| compound | space group | case | functional | result |
|---|---|---|---|---|
| wurtzite MgSe | P63mc | - | DFT-r2SCAN | Frohlich binding (hole) 71 meV; Frohlich binding (electron) 30 meV |
| BiLaCaSrO6 | P21, monoclinic | - | r2SCAN+rVV10 | magnetic moment 0.00 μB/atom |
| AuCaSb | P63mc, hexagonal | uniaxial strain ∥ [1-100]: -2.4% | DFT-r2SCAN | lowest optical phonon at the zone centre (negative if imaginary) 46.63 cm⁻¹ |
| In2SeS | P3m1, trigonal | - | r2SCAN+rVV10 | hole mass (in the ab plane) 0.76 m_e; hole mass (along c) 0.56 m_e |